Computed values

r2SCAN gives La6FeGe2 (P-62m) a per-atom electron population of the occupied La(5d) states of 2.3, an EF-referenced center of mass of the occupied La 5d partial DOS of -1.55 eV, a per-atom electron population of the occupied La(4f) states of 0.2, an EF-referenced center of mass of the occupied La 4f partial DOS of -1.14 eV, a per-atom electron population of the occupied Fe(3d) states of 6.6 and an EF-referenced center of mass of the occupied Fe 3d partial DOS of -2.59 eV.

r2SCAN+rVV10 gives MnF2(100)/SnTe(100) a work of separation of 0.335 J m⁻², a shortest film–substrate distance of 2.93 Å and an interfacial dipole shift of 0.797 eV.

r2SCAN gives Y2Pd5Pt5 (Pmmm) a V/N of 17.9 A^3/atom.

PBEsol gives Zr2GaO (Cm) a mean density of states in a window of roughly ±0.4 eV centred on EF of 0.593 states/eV per atom and a maximum zone-centre vibrational frequency of the computational cell of 459.8 1/cm.